Calculated properties

Ca₂ZnBiAs [P2₁/m, no. 11], 300 K; r²SCAN+rVV10; lattice thermal conductivity within one 100 nm grain (a) 0.85 W/(m K); lattice thermal conductivity within one 100 nm grain (b) 1.8 W/(m K); lattice thermal conductivity within one 100 nm grain (c) 0.68 W/(m K)
CaNiCoF₆ [P4₂nm, no. 102], (0 0 1) face, terminated by 2 F, with Ni beneath, from the bulk band edges; r²SCAN+U; surface electron affinity 2.65 eV